{"formula": "C16H16FN3O4", "sg": "P-1", "xc": "r2SCAN+rVV10", "electrons per atom (filled shells, N 2p)": 3.8, "band centre from the valence band top (filled shells, N 2p) [eV]": -4.60, "electrons per atom (filled shells, F 2p)": 5.3, "band centre from the valence band top (filled shells, F 2p) [eV]": -6.32}
{"formula": "trigonal VNbBaO6", "sg": "P3", "xc": "DFT (r2SCAN)", "hole Frohlich coupling": 4.26, "hole polaron binding [meV]": 264, "hole polaron mass [m_e]": 5.6, "mean longitudinal polar phonon [meV]": 59}
{"formula": "NdCo3P2", "sg": "Pmmn", "xc": "DFT (r2SCAN)", "net moment without 4f moments [μB per formula unit]": 1.26, "magnetisation without 4f moments [T]": 0.18, "spin polarisation at Fermi level percent without 4f moments": 35}
{"formula": "tetragonal ZnMn2Au", "sg": "I-4m2", "xc": "r2SCAN+rVV10", "remark": "not the ground state", "net moment [μB/atom]": 2.02}
{"formula": "cubic InCu4Ca", "sg": "F-43m", "xc": "hybrid DFT (HSE06)", "density of states within about 0.2 eV of the Fermi level [states/eV per atom]": 0.391}
{"formula": "monoclinic C4H6DyFO6", "sg": "C2/m", "xc": "r2SCAN+rVV10", "remark": "4f levels left out", "exfoliation energy [meV/Å²]": 39.2, "exfoliation energy [meV/atom]": 48, "layer ionisation energy [eV]": 6.87, "layer electron affinity [eV]": 1.58}
{"formula": "triclinic C10H16Br2N2Ni", "sg": "P-1", "xc": "r2SCAN+rVV10", "nearest neighbours (N–H) [Å]": 1.03, "nearest neighbours (H–C) [Å]": 1.08, "nearest neighbours (N–C) [Å]": 1.34, "nearest neighbours (N–Ni) [Å]": 1.98, "nearest neighbours (Ni–Br) [Å]": 2.49}
{"formula": "Pb4SnS4Se", "sg": "R-3m", "case": "+1% biaxial strain in the (0001) plane", "xc": "DFT (r2SCAN)", "lowest optical phonon at the zone centre (negative if imaginary) [cm⁻¹]": -57.96}
{"formula": "orthorhombic ThLa2Se5", "sg": "Pnma", "xc": "r2SCAN+rVV10", "electrons per atom (filled shells, La 5d)": 1.8, "electrons per atom (filled shells, La 4f)": 0.2, "band centre from the valence band top (filled shells, La 4f) [eV]": -1.54, "electrons per atom (filled shells, Th 6d)": 2.3, "electrons per atom (filled shells, Th 5f)": 0.6, "band centre from the valence band top (filled shells, Th 5f) [eV]": -1.43}
{"formula": "hexagonal Ca5P3H", "sg": "P6_3/mcm", "xc": "DFT (r2SCAN)", "electron Frohlich coupling": 2.11, "electron polaron binding [meV]": 74, "electron polaron mass [m_e]": 1.9, "hole Frohlich coupling": 1.00, "hole polaron binding [meV]": 34, "hole polaron mass [m_e]": 0.32}
{"formula": "tetragonal Pt5CoSb", "sg": "P4/mmm", "xc": "DFT (r2SCAN)", "nearest neighbours (Pt–Sb) [Å]": 2.70, "nearest neighbours (Co–Pt) [Å]": 2.75, "nearest neighbours (Pt–Pt) [Å]": 2.75}
{"formula": "monoclinic AlGa2N2P", "sg": "Cm", "xc": "DFT (r2SCAN)", "mean electron mass [m_e]": 0.37}